* InAlSi₂O₆ [P-1]: DFT-r2SCAN total spin moment 0.00 μB/formula unit
* MnFe4Pt2Ni3 [P4mm]: DFT-PBEsol (remark: another spin order may be lower) total spin moment 17.21 μB per formula unit
* K₃CrMo₂O₆ [C2/m]: vdW-DF-C09 (remark: not the ground state) magnetic moment per formula unit 3.0 μB
* KOsO2Cl2 [C2221]: DFT-r2SCAN total magnetic moment per formula unit 0.00 μB
* NbReSSe3 [P3m1]: r²SCAN+D3(BJ) (remark: doubtful: the cells may be in different spin or electronic states, so their differences needn't come from the stated change; another spin order may be lower) total spin moment per formula unit 1.03 μB
* CoTe₃ [Im-3]: DFT-r2SCAN net magnetic moment 1.50 μB/formula unit
* CaIn₄Pb₅ [P4/mmm]: DFT-r2SCAN net magnetic moment 0.00 μB per formula unit
* MgAu₄Zn₃ [R3]: DFT-r2SCAN total spin moment 0.00 μB/formula unit
* Ni₃O₄ [Pbam]: r²SCAN+U total spin moment per formula unit 0.00 μB
* Bi2HgO2Se2 [C2/m]: HSE06+D3 magnetic moment 0.00 μB/formula unit
* Hf₃Ru₂Si₃ [Cmcm]: DFT-PBE net moment 0.00 μB/formula unit
* Ca₂CoFe₂N₃ [C2/c]: DFT-r2SCAN total magnetic moment per formula unit 0.00 μB
* L12 PdCu₃: DFT-PBE magnetic moment per formula unit 0.00 μB
* Mn2Ni3Ge [P4/mmm]: DFT-r2SCAN magnetic moment 9.5 μB per formula unit
* Na₂(NO₃)(OH) [P1]: r²SCAN+rVV10 total magnetic moment 0.00 μB/formula unit
* NbFe₄ [I4/mmm]: r²SCAN+SOC (remark: another spin order may be lower) net magnetic moment 8.92 μB per formula unit